Calculated properties

- YScBr₆ (C2, no. 5): r2SCAN+rVV10 volume of the conventional unit cell (Z = 2) 516.0 Å³